Computed values

Formula, Symmetry, Theory, Remark, Reflectance at 589 nm [%], Refractive index at 589 nm, Extinction coefficient at 589 nm, Refractive index at 193 nm, Extinction coefficient at 193 nm, observed
germanium monoxide (GeO), Pmma, rev-vdW-DF2, -, 19.34, 1.951, 0.983, 2.098, 1.409, GeO (amorphous): refractive index = 1.78
ordered Au2Zn0.5Cd0.5O4, F-43m, r²SCAN, "doubtful: the cells may be in different spin or electronic states, so their differences needn't come from the stated change", 23.80, 2.717, 0.667, 1.263, 0.767, -
Hf7Ru, I4/mmm, TASK, -, 53.43, 3.019, 3.127, 1.694, 2.251, -